DFT results

At the HSE06 level, the C_N–Al_Si complex in sinoite (N2OSi2) shows a metastable (+/0) CTL above the VBM of 0.67 eV and a metastable donor ionization energy (+/0) of 5.94 eV.

According to r²SCAN, the S_As–S_As complex in zincblende AsGa (F-43m) (remark: the host may rearrange around S_As–S_As(0)) has a metastable (+/0) CTL above the VBM of 0.47 eV.

According to HSE06, N_O in zincite (OZn) has a metastable (2+/+) CTL above the VBM of 0.33 eV, a metastable (2+/+) CTL below the CBM of 2.20 eV, a metastable (+/0) CTL above the VBM of 0.35 eV and a metastable donor ionization energy (+/0) of 2.18 eV.

According to HSE06, the V_Ga–Ca_Ga complex in wurtzite GaN (remark: Ca_Ga–v_Ga can rearrange into a lower defect) has a metastable (2-/3-) CTL above the VBM of 2.06 eV and a metastable (2-/3-) CTL below the CBM of 1.14 eV.